cubic YPt₃(100) grown on β-BeO₂H₂(001) / r2SCAN+rVV10 (remark: this method failed a lab check: work of separation) / work of separation W_sep: 0.741 J/m2
hexagonal CaAgP(10-10) grown on trigonal MgCl₂(0001) / r2SCAN+rVV10 / work of separation W_sep: 0.256 J/m2 / shortest film–substrate distance: 3.09 angstrom / interfacial dipole: 0.670 eV
tetragonal CdZnTe₂(100) [zincblende (110)] grown on hexagonal BaAgSb(10-10) / r2SCAN+rVV10 / work of separation W_sep: 0.45 J/m2 / shortest film–substrate distance: 2.67 angstrom / interfacial dipole: 0.61 eV
Fd-3m ZrMo2(110) on Pbcn BiVO4(010) / r2SCAN+rVV10 (remark: this method failed a lab check: work of separation) / work of separation W_sep: 2.80 J/m2
Fm-3m Ag(110) on P63mc AlN(11-20), fit 2 / r2SCAN+rVV10 (remark: this method failed a lab check: work of separation) / work of separation W_sep: 1.14 J/m2
zircon-type TaBO₄(110) grown on tetragonal Ba₂PbO₄(001) / r2SCAN+rVV10 / work of separation W_sep: 1.48 J/m2 / shortest film–substrate distance: 1.79 angstrom / interfacial dipole: 3.11 eV
eulytine-type Bi₄Ge₃O₁₂(100) grown on monoclinic TaON(100) / r2SCAN+rVV10 / work of separation W_sep: 1.54 J/m2 / shortest film–substrate distance: 1.92 angstrom / interfacial dipole: -0.90 eV
InSe(0001) (P6₃/mmc) grown on trigonal Te(10-10) / r2SCAN+rVV10 / work of separation W_sep: 0.230 J/m2 / shortest film–substrate distance: 3.49 angstrom / interfacial dipole: 0.0333 eV
orthorhombic ScSi(001) grown on rhombohedral CaCO₃(10-14) / r2SCAN+rVV10 (remark: this method failed a lab check: work of separation) / work of separation W_sep: 1.15 J/m2
film of Zn(0001) on Zr-terminated SrZrO₃(101) / r2SCAN+rVV10 (remark: this method failed a lab check: a work of adhesion's change between two substrates) / work of separation W_sep: 0.81 J/m2 / work of adhesion (limited to the metal's work of cohesion): 0.81 J/m2 / equilibrium wetting angle θ_eq: 66 deg
cubic KMgF₃(100) grown on orthorhombic Sr₂Nb₂O₇(010), lattice match 2 / r2SCAN+rVV10 / work of separation W_sep: 1.02 J/m2 / shortest film–substrate distance: 2.08 angstrom / interfacial dipole: 0.0880 eV
trigonal Si₃N₄(10-10) grown on cubic Tl₂PtCl₆(110) / r2SCAN+rVV10 / work of separation W_sep: 0.48 J/m2 / shortest film–substrate distance: 2.04 angstrom / interfacial dipole: -0.57 eV
Pm-3n Mo3Ga(110) on Pnma SrY2O4(001) / r2SCAN+rVV10 (remark: this method failed a lab check: work of separation) / work of separation W_sep: 1.75 J/m2
α-W(110) grown on trigonal Sb₂Te(0001) / r2SCAN+rVV10 / work of separation W_sep: 2.12 J/m2 / shortest film–substrate distance: 2.65 angstrom / contact potential difference Φ(W) − Φ(Sb₂Te): 0.706 eV
tetragonal V₈N(100) grown on hexagonal Ti(10-11) / r2SCAN+rVV10 / work of separation W_sep: 4.70 J/m2 / shortest film–substrate distance: 2.38 angstrom / contact potential difference Φ(V₈N) − Φ(Ti): 0.795 eV
hexagonal CuS(0001) grown on rhombohedral RbNdO₂(0001) / r2SCAN+rVV10 (remark: this method failed a lab check: work of separation) / work of separation W_sep: 0.61 J/m2
Sb(0001) on SnO(001) (litharge structure) / r2SCAN+rVV10 (remark: this method failed a lab check: a work of adhesion's change between two substrates) / work of separation W_sep: 0.330 J/m2 / work of adhesion (limited to the metal's work of cohesion): 0.327 J/m2 / equilibrium wetting angle θ_eq: 85.0 deg
F-43m BP(110) on Pm-3m SrTiO3(110) / r2SCAN+rVV10 / work of separation W_sep: 1.47 J/m2 / shortest film–substrate distance: 1.44 angstrom / interfacial dipole: 1.68 eV
H-phase Ti₂AlN(0001) grown on trigonal BaZnO₂(0001) / r2SCAN+rVV10 (remark: this method failed a lab check: work of separation) / work of separation W_sep: 3.38 J/m2
cubic BAs(110) grown on cubic BeS(110) / r2SCAN+rVV10 / ideal work of separation: 2.10 J/m2 / shortest cross-interface distance d_min: 1.98 angstrom / interfacial dipole: 0.95 eV
CsCl-type HoRh(110) grown on orthorhombic TiSi(210) / r2SCAN+rVV10 / work of separation W_sep: 2.67 J/m2 / shortest film–substrate distance: 2.35 angstrom / contact potential difference Φ(HoRh) − Φ(TiSi): -0.670 eV
monoclinic Ta₂O₅(100) grown on trigonal BaSb₂O₆(10-11) / r2SCAN+rVV10 / work of separation W_sep: 1.20 J/m2 / shortest film–substrate distance: 2.03 angstrom / interfacial dipole: 0.839 eV
tetragonal Ir₃Si(001) grown on fcc Cu(100) / r2SCAN+rVV10 / work of separation W_sep: 4.71 J/m2 / shortest film–substrate distance: 2.51 angstrom / contact potential difference Φ(Ir₃Si) − Φ(Cu): 0.872 eV
B1 NaI(100) grown on half-Heusler YPtSb(100), lattice match 2 / r2SCAN+rVV10 / work of separation W_sep: 0.808 J/m2 / shortest film–substrate distance: 3.08 angstrom / interfacial dipole: -1.23 eV
C11b TaNi₂(110) grown on cubic AlAs(110) / r2SCAN+rVV10 (remark: this method failed a lab check: work of separation) / work of separation W_sep: 2.37 J/m2
Fm-3m Ag(111) on Fm-3m Na2Te(111) / r2SCAN+rVV10 (remark: this method failed a lab check: work of separation) / work of separation W_sep: 0.531 J/m2
film of Mo(110) on Mo-terminated SrMoO₃(001) / r2SCAN+rVV10 / work of separation W_sep: 3.26 J/m2 / work of adhesion (limited to the metal's work of cohesion): 3.26 J/m2 / equilibrium wetting angle θ_eq: 92 deg / vertical distance across the interface: 1.88 angstrom
film of In(101) on Mg-terminated KMgF₃(001) / r2SCAN+rVV10 (remark: this method failed a lab check: a work of adhesion's change between two substrates) / work of separation W_sep: 0.350 J/m2 / work of adhesion (limited to the metal's work of cohesion): 0.346 J/m2 / equilibrium wetting angle θ_eq: 109 deg
Cmcm LaRh(010) on Cmcm BaCu4S3(010) / r2SCAN+rVV10 (remark: this method failed a lab check: work of separation) / work of separation W_sep: 1.06 J/m2
D019 Ti₃Al(0001) grown on hexagonal C(0001) / r2SCAN+rVV10 / work of separation W_sep: 1.59 J/m2 / shortest film–substrate distance: 2.20 angstrom / contact potential difference Φ(Ti₃Al) − Φ(C): 0.07 eV
NaCl-type PaN(110) grown on rhombohedral GeTe(11-20) / r2SCAN+rVV10 (remark: this method failed a lab check: work of separation) / work of separation W_sep: 1.91 J/m2
F-43m CdTe(110) on R-3m NaScO2(10-14) / r2SCAN+rVV10 / work of separation W_sep: 0.376 J/m2 / shortest film–substrate distance: 2.26 angstrom / interfacial dipole: 0.900 eV